[r2SCAN] Rh2Zn3Sn2 in P63/mmc, No. 194: shear modulus of elasticity = 40.6 GPa, Young's modulus of elasticity = 110 GPa, transverse contraction ratio = 0.35, D_calc = 8.71 g/cm³, bulk modulus = 125 GPa, universal anisotropy index A^U = 0.09
[r²SCAN+U] α-VO(TeO3) in P21/c, at 300 K: lattice thermal conductivity along the a axis = 8.2 W m⁻¹ K⁻¹, b-axis lattice thermal conductivity = 6.6 W m⁻¹ K⁻¹, LTC along the c-axis = 8.0 W m⁻¹ K⁻¹
[r²SCAN shifted to the HSE06 gap] RaLuAgS3 in C2/m, No. 12: calculated blueshift of the absorption onset from the bandgap = 0.62 eV, direct absorption edge (α = 10 μm⁻¹) = 3.60 eV, direct absorption coefficient at 589 nm = 0.045 per μm, ideal solar cell efficiency for a 0.5 μm thick absorber with direct absorption only = 11.5 %
[r2SCAN] Zr6ZnN in R-3: shear modulus of elasticity = 20 GPa, Young's modulus of elasticity = 56 GPa
[r2SCAN] La4Ti3O12 in R-3, No. 148: energy above the hull (EAH) = 9 meV per atom, atomisation energy per atom = 7.01 eV atom⁻¹, D_calc = 6.32 g/cm³
[HSE06] K2Li2TiSe4 in C2/m: calculated direct band gap = 1.071 eV
[r2SCAN] CdPdF6 in R-3, No. 148: rms atomic displacement of cadmium per Cartesian direction at 0 K = 0.043 Å, rms atomic displacement of palladium per Cartesian direction at 0 K = 0.036 Å, rms atomic displacement of fluorine per Cartesian direction at 0 K = 0.068 Å
[r2SCAN] CaBi2ScO6 in R3, No. 146: depth of the opposite-spin VBM below the overall VBM = 0.25 eV, energy of the other spin channel's band edge above the conduction band minimum = 3.34 eV